DFT results

monoclinic Tl$_2$Te (C2/c) by PET-OMat (a learned potential that was trained on PBE), at its own relaxed structure and not DFT's → unit cell volume (Z = 44) 4797 Å³